{"compound": "MnPdCu4", "space_group": "C2/m", "method": "r2SCAN meta-GGA", "shortest Cu–Cu distance [Å]": 2.56, "Mn–Cu nearest-neighbor distance [Å]": 2.61, "Pd–Cu nearest-neighbor distance [Å]": 2.62}
{"compound": "Ca₆ZnIn₅", "space_group": "Cmmm, no. 65", "method": "r2SCAN meta-GGA", "formation energy from the elements [eV per atom]": -0.52}
{"compound": "lanthanum niobate (LaNbO₄)", "space_group": "P2/c, no. 13", "method": "r2SCAN meta-GGA", "O 2p orbital occupancy per atom": 4.8, "O 2p-band center vs. VBM (occupied states) [eV]": -1.99}
{"compound": "(102̄)-oriented KNaHgSn surface", "space_group": "P2₁/m, no. 11", "method": "r²SCAN+rVV10", "work function Φ [eV]": 3.17}
{"compound": "CaY₂Si₂", "space_group": "P4/mbm, no. 127", "method": "r2SCAN meta-GGA", "electric field gradient Vzz at Ca [×10²¹ V/m²]": 0.66, "EFG asymmetry parameter η at the Ca site": 0.00, "magnitude of e²qQ/h at the Ca site [MHz]": 0.651, "highest zero-field quadrupole resonance frequency of the Ca nuclei [MHz]": 0.139, "electric field gradient Vzz at Y [×10²¹ V/m²]": 3.43, "EFG asymmetry parameter η at the Y site": 0.62}
{"compound": "Mg₂NiRuAs₂", "space_group": "Ibam, no. 72", "method": "r2SCAN meta-GGA", "mean atoms-in-molecules (AIM) basin volume for Mg [Å³]": 6.2, "mean atoms-in-molecules (AIM) basin volume for Ni [Å³]": 13.5, "mean atoms-in-molecules (AIM) basin volume for Ru [Å³]": 18.8, "mean atoms-in-molecules (AIM) basin volume for As [Å³]": 26.4}
{"compound": "Tl₂CdNiF₆", "space_group": "Fm3̄m, no. 225", "method": "r²SCAN+U", "EFG asymmetry parameter η at the F site": 0.00}
{"compound": "HfNi2Ga5", "space_group": "I4/mmm", "method": "r2SCAN meta-GGA", "interband ε2 at 3 eV": 18, "interband ε2 at 5 eV": 12}